First-principles data

Formula; Symmetry; Theory; Volume [Å³/atom]
GaAlN2; P3m1, trigonal; vdW-DF-cx; 11.0
CoWO2F4; C2, monoclinic; DFT (PBE); 15.7